Computed values

At the PET-OMat-S (machine-learned potential) level, Pt₃SnSr₂ [R3̄m, No. 166] shows a lowest optical phonon at the zone centre (negative if imaginary) of 69.28 cm⁻¹.
According to r2SCAN+U and HSE06, AlCrGa₂O₆ [R3, No. 146] has an elastic constant (C15) of -19.7 GPa.
At the hybrid DFT (HSE06) level, the Al_Hf-Sr_Hf complex in ferroelectric orthorhombic HfO₂ (remark: the host may rearrange around Al_Hf–Sr_Hf(0); the host may rearrange around Al_Hf–Sr_Hf(-1)) shows a transition level above valence band (0/-1) of 0.80 eV and a transition level below conduction band (0/-1) of 5.28 eV.
At the DFT (r2SCAN) level, Ga3B2P5 [R3m] (remark: without LO-TO splitting) shows a top optical phonon of 759 cm-1.
At the DFT (r2SCAN) level, As₃Mn₅Sr [Cmcm, No. 63] shows a field gradient Vzz (Sr) of -2.19 ×10²¹ V/m², a field gradient's asymmetry (Sr) of 0.80, a quadrupole coupling size (Sr) of 16.1 MHz and a highest NQR line (Sr) of 2.55 MHz.
According to DFT (r2SCAN), Ga on Sn's site next to K on Sn's site in α-SnO [P4/nmm] has a metastable transition level above valence band (0/-1) of 0.25 eV and a metastable transition level above valence band (-1/-2) of 0.18 eV.
At the HSE06+TS (on r2SCAN+D4's structures) level, 3R-MoS₂ (scheme: MBD-FI, parts: layers) shows an exfoliation energy in HSE06+TS of 36.9 meV/Å².
According to r2SCAN+rVV10, BaNpRb₂Te₄ [P2/m, No. 10] has a net moment of 0.00 μB/atom.
At the DFT (PBEsol) level, Ba₂Cu₂MnO₂Se₂ [I4/mmm, No. 139] shows a lowest optical phonon at the zone centre (negative if imaginary) of 37.72 cm⁻¹.
At the r2SCAN+rVV10 level, FeRbTe₂ [C2/c, No. 15] shows an electron mass (at 3° from a) of 2.1 m_e, an electron mass (along b) of 2.9 m_e and an electron mass (at 3° from the normal to the ab plane) of 3.6 m_e.
At the DFT (r2SCAN) level, AuMn₂NNi [P4/mmm, No. 123] shows a field gradient Vzz (Mn) of -6.68 ×10²¹ V/m², a field gradient's asymmetry (Mn) of 0.19, a quadrupole coupling size (Mn) of 53.3 MHz, a highest NQR line (Mn) of 15.9 MHz, a field gradient Vzz (Ni) of 1.39 ×10²¹ V/m² and a field gradient's asymmetry (Ni) of 0.00.
According to SevenNet-l3i5 (machine-learned potential), the point defect As_O in LaO₃Y [P6̄m2, No. 187] (1 in 18) has a substitution energy of 6.09 eV.
At the r2SCAN+rVV10 level, C₁₀H₉N₃O₄ [P1̄, No. 2] shows a mean Bader charge (C) of 0.16 e, a mean Bader charge (H) of 0.23 e, a mean Bader charge (O) of -0.63 e and a mean Bader charge (N) of -0.36 e.
At the r2SCAN+U level, Sr4Fe4O11 [Cmmm] shows a highest mode slope of 7.0 cm-1/GPa, a highest mode Gruneisen parameter of 1.51, a least Gruneisen parameter of modes from 50 cm-1 of 0.68 and a bulk modulus of 149 GPa.
According to DFT (r2SCAN), Nb4NiSi [P4/mcc] has a plasma energy (a) of 2.3 eV and a plasma energy (c) of 3.5 eV.
At the DFT (r2SCAN) level, B₂Ru₂Sr [I4/mmm, No. 139] shows an absorption of a small sphere in water (400 to 700 nm) of 13 μm²/μm³ and an absorption of a small sphere in water (700 to 1350 nm) of 6.2 μm²/μm³.